| Compound | Symmetry | System | experiment | Functional | Result |
|---|---|---|---|---|---|
| Ag2CdGeSe4 | I-4 | - | - | HSEsol | calculated E$_g$^dir 1.028 eV |
| orthorhombic KNaCu$_2$Br$_4$ | I222, #23 | - | - | evGW0@r2SCAN | calculated E$_g$^dir 4.646 eV |
| rhombohedral MgHg$_3$S$_3$Se | R3m, #160 | - | - | HSE06 | calculated E$_g$^dir 0.506 eV |
| monoclinic In$_4$Al$_2$AsPSb$_4$ | C2, #5 | at 1 GPa | - | HSE06 | calculated E$_g$^dir 0.758 eV |
| Ga4B3P7 | Imm2 | - | - | PBEsol+D3 | calculated E$_g$^dir 0.763 eV |
| tetragonal Zn$_4$O$_3$Se | I$\bar{4}$2m, #121 | - | - | CAM-B3LYP | calculated E$_g$^dir 4.757 eV |
| rhombohedral SnGeSi$_8$ | R3m, #160 | - | - | HSE06 | calculated E$_g$^dir 0.981 eV; direction-averaged hole mass m$_h$ (harmonic mean) 0.229 mₑ |
| monoclinic Ba$_4$SiGeS$_4$Se$_4$ | Pm, #6 | -0.75% uniaxial strain along [010] | - | DD-RSH-CAM | calculated E$_g$^dir 3.887 eV |
| Cd5Hg2S6Se | Imm2 | -1% uniaxial strain along [100] | - | HSE06 | calculated E$_g$^dir 1.157 eV; energy relative to the unstrained structure 0.428 meV/atom; uniaxial normal stress (compression negative) -0.520 GPa |
| rhombohedral CdSe | R$\bar{3}$m, #166 | - | CdSe (hexagonal, P63mc): band gap 1.75 eV | HSE06 | calculated E$_g$^dir 1.428 eV |
| CsPbGaCl6 | P312 | - | - | PBEsol | calculated E$_g$^dir 3.453 eV |
| hexagonal ScAgO$_2$ | P6$_3$/mmc, #194 | +1% biaxial strain in the (0001) plane | - | GW (G0W0 from PBE) | calculated E$_g$^dir 4.052 eV |